DFT results

formula  symmetry  functional  result
HgNiCoF6  P-31c, no. 163  r2SCAN+U  net magnetization 0.099 T
Fe4PdPt  F-43m  r2SCAN  net magnetization 1.79 T; electron spin polarisation at ε_F -51 %
FePtCu2  I4/mmm, no. 139  r2SCAN  net magnetization 0.81 T; electron spin polarisation at ε_F -28 %
MnTi2Te6  P-3m1  r2SCAN+rVV10  net magnetization 0.15 T; electron spin polarisation at ε_F 39 %